First-principles data

In2Se (indium(I) selenide) (Pn-3m, no. 224) was studied in rSCAN, where its unit-cell volume equals 311.4 Å³, its number of atoms in the cell equals 6 and its volume per atom equals 51.90 Å³.
Nb4NiSn2 (I4/mcm, no. 140) was studied in DFT (r2SCAN), where its volume of the conventional unit cell (28 atoms) equals 541.0 Å³ and its volume per atom equals 19.32 Å³.
rock-salt RbCl (Fm-3m) was studied in PET-OMat-S (machine-learned potential), where its unit cell volume (8 atoms) equals 301.1 Å³.
Ti2Se3Te (P-6m2) was studied in rev-vdW-DF2, where its unit cell volume equals 276.9 Å³, its number of formula units Z equals 2 and its volume per atom equals 23.07 Å³.
Mo4Rh5Zn (P4/mmm) was studied in PET-MAD-S 1.6 (machine-learned potential), where its unit cell volume (10 atoms) equals 143.0 Å³ and its volume per atom equals 14.30 Å³.
Within DFT (PBE), HgF2 (mercuric fluoride) (I4_1/amd, no. 141) is found to have a unit cell volume of 282.6 Å³ and a number of formula units Z of 4.
KC6 (P6/mmm) was studied in DFT (r2SCAN), where its unit cell volume equals 85.05 Å³ and its number of formula units Z equals 1.
Within DFT (r2SCAN), K2NaLiCu4Se4 (C2/m, no. 12) is found to have a cell volume V of 506.3 Å³ and a number of formula units Z of 2.
Be2PdSe3 (P42/mmc) was studied in DFT (r2SCAN), where its unit cell volume (12 atoms) equals 224.4 Å³.
zinc-blende magnesium sulfide was studied in hybrid DFT (HSE06), where its unit cell volume (Z = 4) equals 181.6 Å³ and its volume per atom equals 22.70 Å³.
ZnLuAlS4 (I-4) was studied in DFT (LDA), where its cell volume V equals 276.3 Å³ and its number of atoms in the cell equals 14.
Within DFT (PBEsol), Pb2STe (R-3m) is found to have a cell volume (hexagonal axes) of 351.6 Å³ and a number of atoms in the cell of 12.
ZrBe2 (P6/mmm, no. 191) was studied in DFT (r2SCAN), where its cell volume (Z = 1) equals 40.98 Å³.
Ta4WSi3 (I4/mcm, no. 140) was studied in DFT (r2SCAN), where its conventional cell volume (32 atoms) equals 494.1 Å³.
Co6In2SnSb (P-6m2, no. 187) was studied in PET-OMat-S (machine-learned potential), where its unit cell volume (10 atoms) equals 157.5 Å³.
AuBr (gold(I) bromide) (Fm-3m, no. 225) was studied in r2SCAN+SOC, where its unit cell volume (8 atoms) equals 188.4 Å³.